DFT-r2SCAN run on La2Cu2Ag3 (C2/m) finished: hyperbolic window width = 0.00 eV, mean interband ε″ (800–2500 nm) = 36
DFT-r2SCAN run on tetragonal Al2ZnLa3 (No. 123) finished: hyperbolic window width = 0.00 eV, mean interband ε″ (800–2500 nm) = 33
DFT-r2SCAN run on tetragonal BiIn4Mg5 (No. 123) finished: hyperbolic window width = 0.00 eV, mean interband ε″ (800–2500 nm) = 35
DFT-r2SCAN run on tetragonal Ni4SrB4 (No. 86) finished: hyperbolic window width = 0.00 eV, mean interband ε″ (800–2500 nm) = 33
DFT-r2SCAN run on Mo4AlGeC2 (P-6m2) finished: hyperbolic window width = 0.00 eV, mean interband ε″ (800–2500 nm) = 35
DFT-r2SCAN run on Ni3C (Pnma) finished: hyperbolic window width = 0.00 eV, mean interband ε″ (800–2500 nm) = 52
DFT-r2SCAN run on orthorhombic ZnCu2 (No. 63) finished: hyperbolic window width = 0.00 eV, mean interband ε″ (800–2500 nm) = 20
DFT-r2SCAN run on hexagonal Zn3Ag2Sr (No. 191) finished: hyperbolic window width = 0.00 eV, mean interband ε″ (800–2500 nm) = 28
DFT-r2SCAN run on tetragonal La5CO4 (No. 87) finished: hyperbolic window width = 0.00 eV, mean interband ε″ (800–2500 nm) = 5.7
DFT-r2SCAN run on orthorhombic Al2CaSr (No. 38) finished: hyperbolic window width = 0.00 eV, mean interband ε″ (800–2500 nm) = 21
DFT-r2SCAN run on orthorhombic Ag2CuCa5 (No. 55) finished: hyperbolic window width = 0.00 eV, mean interband ε″ (800–2500 nm) = 35
DFT-r2SCAN run on tetragonal InMgY6 (No. 123) finished: hyperbolic window width = 0.00 eV, mean interband ε″ (800–2500 nm) = 35
DFT-r2SCAN run on tetragonal GaAu3La2Ge4 (No. 115) finished: hyperbolic window width = 0.00 eV, mean interband ε″ (800–2500 nm) = 46
DFT-r2SCAN run on CaYIn4 (Pmmm) finished: hyperbolic window width = 0.00 eV, mean interband ε″ (800–2500 nm) = 34
DFT-r2SCAN run on CaAu4Ga2Al (R-3m) finished: hyperbolic window width = 0.00 eV, mean interband ε″ (800–2500 nm) = 50
DFT-r2SCAN run on monoclinic RhCaSr3 (No. 12) finished: hyperbolic window width = 0.00 eV, mean interband ε″ (800–2500 nm) = 31
DFT-r2SCAN run on orthorhombic CuPt2Mg3 (No. 65) finished: hyperbolic window width = 0.00 eV, mean interband ε″ (800–2500 nm) = 41
DFT-r2SCAN run on tetragonal AlGa8In2 (No. 123) finished: hyperbolic window width = 0.00 eV, mean interband ε″ (800–2500 nm) = 90
r²SCAN+rVV10 run on tetragonal Ba10As4O3 (No. 139) finished: hyperbolic window width = 0.00 eV, mean interband ε″ (800–2500 nm) = 5.5
DFT-r2SCAN run on trigonal Ag2CuPt3 (No. 164) finished: hyperbolic window width = 0.00 eV, mean interband ε″ (800–2500 nm) = 31
DFT-r2SCAN run on tetragonal Al4ZnIr3La2 (No. 115) finished: hyperbolic window width = 0.00 eV, mean interband ε″ (800–2500 nm) = 34
DFT-r2SCAN run on hexagonal IrMgCa (No. 189) finished: hyperbolic window width = 0.00 eV, mean interband ε″ (800–2500 nm) = 35
DFT-r2SCAN run on tetragonal Ag2ScY (No. 123) finished: hyperbolic window width = 0.00 eV, mean interband ε″ (800–2500 nm) = 26
DFT-r2SCAN run on rhombohedral Zn7Pd2Mg3 (No. 166) finished: hyperbolic window width = 0.00 eV, mean interband ε″ (800–2500 nm) = 59
DFT-r2SCAN run on monoclinic Nb4TaTi (No. 12) finished: hyperbolic window width = 0.00 eV, mean interband ε″ (800–2500 nm) = 38
DFT-r2SCAN run on orthorhombic Sn4Ga2In (No. 65) finished: hyperbolic window width = 0.00 eV, mean interband ε″ (800–2500 nm) = 80
DFT-r2SCAN run on hexagonal InPdRhLa (No. 187) finished: hyperbolic window width = 0.00 eV, mean interband ε″ (800–2500 nm) = 36
DFT-r2SCAN run on tetragonal Zn9AgPd2 (No. 123) finished: hyperbolic window width = 0.00 eV, mean interband ε″ (800–2500 nm) = 17
DFT-r2SCAN run on rhombohedral Zn8Au2Ag3 (No. 166) finished: hyperbolic window width = 0.00 eV, mean interband ε″ (800–2500 nm) = 45
DFT-r2SCAN run on tetragonal Al2Zn5 (No. 127) finished: hyperbolic window width = 0.00 eV, mean interband ε″ (800–2500 nm) = 75
DFT-r2SCAN run on HfTi3Sb2 (I4mm) finished: hyperbolic window width = 0.00 eV, mean interband ε″ (800–2500 nm) = 34
DFT-r2SCAN run on monoclinic AlCuLa (No. 14) finished: hyperbolic window width = 0.00 eV, mean interband ε″ (800–2500 nm) = 39